DFT results

O8Rb3V (space group I-42m, tetragonal) / DFT-PBEsol / volume of the unit cell: 377.3 Å³ / number of formula units Z: 2 / volume per atom: 15.72 Å³
CaNiBN (space group P4/nmm) / r2SCAN+rVV10 / conventional cell volume: 92.40 Å³ / number of atoms in the cell: 8
D022 TaAl3 (space group I4/mmm) / DFT-PBEsol / volume of the unit cell: 124.8 Å³ / number of formula units Z: 2
O2TeZn3 (space group Imm2, orthorhombic) / DFT-PBE / conventional cell volume: 198.8 Å³ / number of formula units Z: 2
Li2O3Th (space group Cmmm, orthorhombic) / DFT (r2SCAN) / unit cell volume: 163.1 Å³ / number of formula units Z: 2
MoS4W (space group P-6m2, hexagonal) / optB88-vdW / conventional cell volume (6 atoms): 110.6 Å³
Ce2ScSi2 (space group P4/mbm, tetragonal) / DFT-PBE / volume of the unit cell (10 atoms): 231.8 Å³
F6GeIn2 (space group P-3m1, trigonal) / DFT (r2SCAN) / unit cell volume: 142.9 Å³ / number of atoms in the cell: 9 / volume per atom: 15.88 Å³
B4CeCo4 (space group P42/nmc, tetragonal) / DFT (r2SCAN) / unit cell volume: 177.7 Å³ / number of atoms in the cell: 18 / volume per atom: 9.870 Å³
Ag4CaSb2 (space group R-3m, rhombohedral) / r2SCAN+D3(BJ) / unit cell volume (hexagonal axes): 456.1 Å³ / number of formula units Z: 3
AlSc4Ti (space group Cmmm, orthorhombic) / DFT (r2SCAN) / conventional cell volume: 261.8 Å³ / number of formula units Z: 2
Nb3Pt2V3 (space group R32, rhombohedral) / MACE-MPA-0 (machine-learned potential) / unit cell volume (hexagonal axes): 379.4 Å³ / number of atoms in the cell: 24 / volume per atom: 15.81 Å³
CuGaSSe (space group Cc, monoclinic) / DFT-PBE / volume of the conventional unit cell (Z = 4): 333.2 Å³
InLaY2 (space group I-4m2, tetragonal) / DFT (r2SCAN) / volume of the conventional unit cell: 242.8 Å³ / number of formula units Z: 2 / volume per atom: 30.35 Å³
PtRhTi (space group P63/mmc, hexagonal) / DFT (r2SCAN) / volume of the conventional unit cell (Z = 2): 88.38 Å³
In2Te (space group P-3m1, trigonal) / DFT (r2SCAN) / volume of the conventional unit cell: 93.45 Å³ / number of atoms in the cell: 3
Br4Cl2KV (space group I-4m2, tetragonal) / vdW-DF3-opt1 / cell volume V: 458.9 Å³ / number of atoms in the cell: 16
HgZn3Te4 (space group P3m1) / Stillinger-Weber (force field) / unit cell volume: 237.0 Å³ / number of formula units Z: 1 / volume per atom: 29.62 Å³
Ba2O10W3 (space group C2/m, monoclinic) / r2SCAN+rVV10 / volume of the conventional unit cell (60 atoms): 801.6 Å³
AlAs4BIn2 (space group R3m, rhombohedral) / hybrid DFT (HSE06) / volume of the conventional unit cell (hexagonal axes): 559.0 Å³ / number of formula units Z: 3
TaW3 (space group Pm-3n, cubic) / DFT-PBEsol / cell volume (8 atoms): 131.5 Å³
molybdenum diboride (space group P63/mmc, hexagonal) / DFT-PBEsol / unit cell volume: 56.34 Å³ / number of atoms in the cell: 6
C3Pb2Si3Sn2 (space group R3m, rhombohedral) / PET-OMat-S (machine-learned potential) / unit-cell volume (hexagonal axes, Z = 3): 559.0 Å³ / volume per atom: 18.63 Å³
Ba2FeLuO6 (space group Fm-3m, cubic) / LC-ωPBE (remark: not the ground state) / volume of the unit cell (Z = 4): 527.0 Å³
Au3MoNi (space group C2/c, monoclinic) / DFT-PBEsol / volume of the unit cell (Z = 4): 306.8 Å³
MoNa3Nb3O12 (space group R-3, rhombohedral) / DFT (r2SCAN) / conventional cell volume (hexagonal axes, Z = 6): 1557 Å³ / volume per atom: 13.66 Å³
Al2GaInP4 (space group Pmm2, orthorhombic) / MS1 / conventional cell volume: 174.5 Å³ / number of formula units Z: 1 / volume per atom: 21.81 Å³
Au2MgMn (space group Fm-3m, cubic) / SevenNet-l3i5 (machine-learned potential) / volume of the conventional unit cell: 274.1 Å³ / number of formula units Z: 4
Hf2O7W (space group P-1, triclinic) / r2SCAN+rVV10 / unit-cell volume (Z = 2): 243.6 Å³
CuN3Si2 (space group Imm2, orthorhombic) / DFT (r2SCAN) / unit-cell volume: 116.6 Å³ / number of formula units Z: 2 / volume per atom: 9.720 Å³
U2Ta (space group P6/mmm) / PET-MAD-S 1.6 (machine-learned potential) / unit cell volume: 57.47 Å³ / number of formula units Z: 1
KRbS (space group Pnma, orthorhombic) / SCAN / unit cell volume: 386.7 Å³ / number of atoms in the cell: 12